[DFT-r2SCAN] silver tetrafluoroaurate in Fddd: electron mass parallel to the a-axis = 3.6 m_0, c-axis electron effective mass = 5.2 m_0, electron effective mass along b = 15 m_0
[DFT-r2SCAN] Na₂Ag₂USe₄ in C2/m: electron effective mass me* at 7° from the (001) normal = 1.7 m_0, electron effective mass along b = 3.8 m_0, electron mass 7° off the a-axis = 5.9 m_0
[r²SCAN+U] SrCrF₄ in C2/c: electron effective mass along b = 8.3 m_0, electron mass 17° off the c-axis = 16 m_0, electron effective mass m* along a direction tilted 17° from the reciprocal axis a* = 27 m_0
[DFT-r2SCAN] Ca₄SbPO in I4mm: electron eff. mass (ab plane) = 0.23 m_0, c-axis electron effective mass = 1.1 m_0
[DFT-r2SCAN] Rb₂Pa(BO₃)₂ in R3̄m: electron eff. mass (ab plane) = 1.8 m_0, c-axis electron effective mass = 2.5 m_0
[r²SCAN+rVV10] RhI₂Br in C2/m: electron mass 3° off the [101] direction = 0.59 m_0, electron effective mass along b = 1.1 m_0, electron mass 3° off the [101̄] direction = 3.0 m_0
[DFT-r2SCAN] Hg₂Mo₂O₇ in P2/c: electron effective mass m* along a direction tilted 5° from the reciprocal axis a* = 1.3 m_0, electron effective mass along b = 2.8 m_0, electron mass 5° off the c-axis = 8.3 m_0
[r²SCAN+rVV10] RbGe₂Cl₅ in Cmcm: electron mass parallel to the a-axis = 0.10 m_0, c-axis electron effective mass = 2.0 m_0, electron effective mass along b = 4.6 m_0
[DFT-r2SCAN] Ba₃Si₃ON₅Cl in Cc: conduction-band effective mass along the bc-plane normal = 0.60 m_0, electron effective mass along b = 0.64 m_0, c-axis electron effective mass = 0.79 m_0
[DFT-r2SCAN] ZnMnPa₂O₈ in C2: electron mass 3° off the [101̄] direction = 2.5 m_0, electron effective mass along b = 5.3 m_0, electron mass 19° off the [101] direction = 15 m_0
[DFT-r2SCAN] Ba₂CaWN₄ in Pmmn: electron mass parallel to the a-axis = 0.61 m_0, electron effective mass along b = 0.68 m_0, c-axis electron effective mass = 1.7 m_0
[DFT-r2SCAN] CuZnPdO₄ in Imma: c-axis electron effective mass = 0.36 m_0, electron mass parallel to the a-axis = 0.43 m_0, electron effective mass along b = 0.68 m_0
[r²SCAN+rVV10] C₁₀H₈Br₂HgN₂S₂ in C2/c: electron mass 10° off the a-axis = 3.0 m_0, electron effective mass me* at 10° from the (001) normal = 4.5 m_0, electron effective mass along b = 5.6 m_0
[DFT-r2SCAN] NaScCr₂O₈·2H₂O in C2/c: electron effective mass along b = 1.9 m_0, electron effective mass m* along a direction tilted 10° from the reciprocal axis a* = 11 m_0, electron mass 10° off the c-axis = 26 m_0
[r²SCAN+U] LiY₂FeO₆ in R3̄: electron eff. mass (ab plane) = 5.7 m_0, c-axis electron effective mass = 1.9 m_0
[DFT-r2SCAN] Ag₂SiP₂ in I4̄2d: electron eff. mass (ab plane) = 0.15 m_0, c-axis electron effective mass = 0.64 m_0